First-principles data

Task: estimate the r²SCAN result for Ta2Fe6B (space group I4/mmm).
Answer: states at the Fermi level per eV per atom of its element (Ta 5d) 0.54, states at the Fermi level per eV per atom of its element (Fe 3d) 0.78 and states at the Fermi level per eV per atom of its element (B 2p) 0.12

Q: What does r2SCAN+U give for GdTa3O9 (space group P21/m, #11) (temperature: 300)?
A: The share of the heat-carrying phonons' scattering that is by four-phonon collisions at 300 K by the Boltzmann equation in r2SCAN+U is 4.0 % and the free path beyond which half of the heat is carried at 300 K by the Boltzmann equation in r2SCAN+U is 38.1 nm.

Q: What does r2SCAN shifted to the HSE06 gap give for K3NaPu2O6 (space group C2/m)?
A: The refractive index at 589 nm (nearly perpendicular to the ab plane) is 1.78, the refractive index at 589 nm (at 4° from a) is 2.04 and the refractive index at 589 nm (along b) is 2.05.

Q: What does vdW-DF2 give for Zr3PtS8 (space group P-3m1, #164)?
A: The formation energy is -1.45 eV per atom.

Task: estimate the r²SCAN result for AgCuAl2O4 (space group P-6m2, #187) ((0001) biaxial strain, ε = +0.5%).
Answer: lowest optical phonon at the zone centre (negative if imaginary) 61.56 cm⁻¹, mean lattice thermal conductivity at 300 K 37.64 W/(m K), lattice thermal conductivity across the c axis at 300 K 41.51 W/(m K), lattice thermal conductivity along the c axis at 300 K 29.91 W/(m K) and mean lattice thermal conductivity at 300 K with a single isotope of each element 38.05 W/(m K)

Q: What does strained cells' stresses (r2SCAN+rVV10) give for Al4SiC4 (space group Pnma, #62) (temperature: 900, bands: hse06, carriers: holes, doping: 19)?
A: The longitudinal modulus, as AMSET was given it is 362 GPa.

Task: estimate the MACE-MPA-0 (machine-learned potential) result for V2B3 (space group Cmcm, #63) ((001) biaxial strain, ε = +2%).
Answer: lowest optical phonon at the zone centre (negative if imaginary) 155.0 cm⁻¹

Q: What does r²SCAN give for a random alloy of RhAl0.5Mn0.5 (space group Pm-3m)?
A: The mixing energy is -33.7 meV/atom, the interaction parameter is -0.270 eV per shared site, the net spin moment is 0.00 μB/atom, the density is 8.78 g/cm³ and the volume above Vegard's law is 0.2 %.

Task: estimate the r²SCAN result for LiDyS2 (space group R-3m, #166).
Answer: hole mass (in the ab plane) 2.2 m_e and hole mass (along c) 0.45 m_e

Q: What does r²SCAN give for Ni8GaB2 (space group C2/m, #12)?
A: The interband ε2 (3 eV) is 9.5 and the interband ε2 (5 eV) is 8.1.

Task: estimate the r2SCAN+rVV10 result for NaAu3HfTe4 (space group P-43m, #215).
Answer: volume 30.4 Å³ per atom

Q: What does PET-MAD-S 1.6 (machine-learned potential) give for MgGeN2 (space group R3m)?
A: The formation energy is -0.54 eV per atom.

Task: estimate the GGA-PBEsol result for the Pd8Cu2In (100) surface (space group C2/m, #12) (film thickness 13.2 Å).
Answer: surface energy 1.91 J/m²

Task: estimate the HSE result for RbScPuBr6 (space group P-31c, #163).
Answer: calculated band gap 0.80 eV

Task: estimate the GGA-PBEsol result for DyInSe2 (space group R-3m).
Answer: mean Fermi velocity 0.651 10⁵ m/s, spin polarisation near the Fermi level -89.97 % and largest spin moment on one atom 4.732 μB

Task: estimate the r2SCAN+U result for ZnPdV2O6 (space group C2/m, #12).
Answer: volume 11.6 Å³ per atom

Q: What does r²SCAN give for PrNdZn2Sb2O2 (space group P4mm) (remark: 4f levels left out)?
A: The energy above hull is 0.0 meV/atom, the density is 6.84 g/cm³ and the formation energy with spin-orbit coupling is -1.832 eV/atom.

Task: estimate the r²SCAN result for NbVW (space group Imma, #74).
Answer: quadrupole coupling size (V) 2.91 MHz, highest NQR line (V) 0.617 MHz, field gradient Vzz (W) 5.74 ×10²¹ V/m² and field gradient's asymmetry (W) 0.87

Task: estimate the r2SCAN+rVV10 result for a random alloy of CuAlTe1.5Se0.5 (space group I-42d).
Answer: volume 25.5 Å³ per atom

Q: What does r2SCAN0 give for Pb2NbO2(SeO3)2Cl (space group P21, #4) (r²SCAN-relaxed geometry)?
A: The calculated band gap is 4.59 eV.
As measured, Pb2NbO2(SeO3)2Cl (monoclinic) has a band gap of 3.67 eV.

Q: What does r²SCAN give for FeIr4CuGa2 (space group P4/mmm, #123)?
A: The elastic constant (C11) is 413 GPa, the elastic constant (C12) is 144 GPa, the elastic constant (C13) is 210 GPa, the elastic constant (C33) is 341 GPa, the elastic constant (C44) is 132 GPa and the elastic constant (C66) is 65.1 GPa.

Q: What does r²SCAN give for GaAl2As2P (space group I-4m2, #119)?
A: The density is 3.831 g/cm³, the mean distance to the nearest neighbour is 2.418 Å, the lattice constant a is 3.966 Å, the lattice constant c is 16.78 Å and the mean distance from the P site to its 4 nearest neighbours is 2.392 Å.

Q: What does r2SCAN+rVV10 give for LiAgBa2Br6 (space group P21/c, #14)?
A: The hole mass (at 4° from the normal to the ab plane) is 1.7 m_e, the hole mass (along b) is 6.9 m_e and the hole mass (at 4° from a) is 8.9 m_e.

Q: What does r²SCAN give for LaYCo4 (space group Pmmm, #47)?
A: The log moment slope with log volume is 0.89 and the hydrostatic bulk modulus is 93.3 GPa.

Q: What does CAM-B3LYP give for C4Te6 (space group P21/c, #14)?
A: The calculated band gap is 3.49 eV.

Q: What does OFR2 give for ZrIrSn (space group P-62c, #190)?
A: The formation energy is -0.81 eV per atom.

Q: What does r²SCAN give for YIn(PO4)2 (space group I-4m2, #119) (temp. 300 K)?
A: The median free path (heat carriers) is 26 nm, the median speed (heat carriers) is 3.5 km/s and the median lifetime (heat carriers) is 6.8 ps.

Task: estimate the r²SCAN result for TiNbB4 (space group Immm, #71).
Answer: elastic constant (C44) 259 GPa, elastic constant (C55) 255 GPa and elastic constant (C66) 278 GPa

Task: estimate the r²SCAN result for BaRhZn (space group P4/nmm).
Answer: mean Bader charge (Ba) 1.06 e, mean Bader charge (Rh) -0.82 e and mean Bader charge (Zn) -0.24 e

Q: What does BEEF-vdW give for La3YBi4 (space group Cmmm)?
A: The volume is 36.3 Å³ per atom.

Q: What does r²SCAN give for GaAl2N3 (space group Cc) (at 600 K)?
A: The lattice thermal conductivity is 38 W/(m K), the isotopically pure lattice thermal conductivity is 39 W/(m K), the lattice thermal conductivity in 100 nm grains is 18 W/(m K), the lattice thermal diffusivity is 11 mm²/s, the isochoric heat capacity is 3.38 MJ/(m³ K) and the heat capacity weighted anharmonic linewidth percent of frequency is 0.68.

Q: What does PET-OMAD-S (machine-learned potential) give for the La4PdZn (101) surface (space group P4/mcc, #124) (film thickness 4.7 Å)?
A: The surface energy is 0.68 J/m².